| formula | space group | method | remark | result |
|---|---|---|---|---|
| EuAl4 | I4/mmm | rev-vdW-DF2+U | - | cell volume V (10 atoms) 214.4 Å³; volume per atom 21.44 Å³ |
| Sr3PbSe4 | I4/mmm | r2SCAN+rVV10 | - | cell volume V (Z = 4) 961.0 Å³ |
| HfS2 | I-42d | PBE+D3(BJ) | - | cell volume V (12 atoms) 326.1 Å³ |
| MoW3Ir2Cu2 | C222 | r2SCAN | - | cell volume V 229.2 Å³; number of formula units Z 2 |
| YSCl | Pmmn | HSE06+D3 | - | cell volume V 163.7 Å³; number of formula units Z 2 |
| Pd2Si | P-62m | revPBE+D3 | - | cell volume V 122.4 Å³; number of atoms in the cell 9 |
| GeSc2Te4 | I-4m2 | LDA | - | cell volume V 378.0 Å³; number of formula units Z 2 |
| RbH2SI | Pmma | r2SCAN | - | cell volume V (10 atoms) 332.8 Å³; volume per atom 33.28 Å³ |
| La2AlLuO6 | Pm | SevenNet-0 (machine-learned potential) | - | cell volume V (10 atoms) 167.0 Å³; volume per atom 16.70 Å³ |
| GaCrTeO6 | P4_2nm | r2SCAN+U | - | cell volume V 187.4 Å³; number of atoms in the cell 18 |
| Ca2La4Sn2CN | I4/mmm | PBEsol | - | cell volume V (Z = 2) 512.3 Å³ |
| TiAuZnAl | Pmmm | LDA | - | cell volume V 59.32 Å³; number of atoms in the cell 4 |
| LiIrTe2 | P-3m1 | PET-OMAD-S (machine-learned potential) | - | cell volume V 84.07 Å³; number of formula units Z 1; volume per atom 21.02 Å³ |
| LaYScAlO6 | I-4 | PBEsol | - | cell volume V 229.1 Å³; number of formula units Z 2 |
| LaScAl2O6 | P4/mmm | SevenNet-l3i5 (machine-learned potential) | - | cell volume V (10 atoms) 103.8 Å³ |
| Y6SiTe3Se2 | C2/m | r2SCAN | - | cell volume V 646.0 Å³; number of atoms in the cell 24 |
| BaSrLa2CoTe2O12 | R3 | MACE-MPA-0 (machine-learned potential) | - | cell volume V (hexagonal axes, Z = 3) 789.2 Å³ |
| Zn6Mn5Ge3N14 | P3 | r2SCAN | - | cell volume V 320.0 Å³; number of atoms in the cell 28; volume per atom 11.43 Å³ |
| NdErFe17 | R3m | r2SCAN | - | cell volume V (hexagonal axes, 57 atoms) 788.3 Å³ |
| ZnInPS | R3m | SevenNet-l3i5 (machine-learned potential) | - | cell volume V (hexagonal axes) 286.9 Å³; number of formula units Z 3; volume per atom 23.90 Å³ |
| Ru2CoNi2 | C2/m | HSEsol | doubtful: the cell isn't fully relaxed | cell volume V (Z = 2) 123.8 Å³; volume per atom 12.38 Å³ |
| BiSeBr | P21/m | PET-MAD-S 1.6+D3(BJ) (machine-learned potential) | - | cell volume V (Z = 2) 190.4 Å³ |
| RbAu | Fm-3m | PBEsol | - | cell volume V 323.7 Å³; number of atoms in the cell 8; volume per atom 40.46 Å³ |
| ScIrS3 | Pnma | r2SCAN | - | cell volume V 347.0 Å³; number of atoms in the cell 20 |
| ringwoodite (Mg2SiO4) | - | PET-OMAD-S (machine-learned potential) | - | cell volume V (Z = 8) 528.8 Å³ |
| SrCaAg2P2 | P-3m1 | r2SCAN+rVV10 | - | cell volume V 130.1 Å³; number of formula units Z 1 |
| Be4SeO7 | R3 | r2SCAN | - | cell volume V (hexagonal axes, 36 atoms) 305.1 Å³ |
| GaB3N4 | Pm | HSE06 | - | cell volume V (8 atoms) 61.81 Å³; volume per atom 7.727 Å³ |
| CoCuAl6 | P-6m2 | r2SCAN | - | cell volume V (Z = 1) 115.1 Å³; volume per atom 14.38 Å³ |
| ZrAlC2 | P4/mmm | r2SCAN-L | - | cell volume V (4 atoms) 46.74 Å³ |
| LuRuIrGa2 | I-4m2 | r2SCAN+SOC | - | cell volume V (10 atoms) 174.0 Å³ |
| Cs2LiCl3 | Cmcm | r2SCAN+rVV10 | - | cell volume V (Z = 4) 735.4 Å³; volume per atom 30.64 Å³ |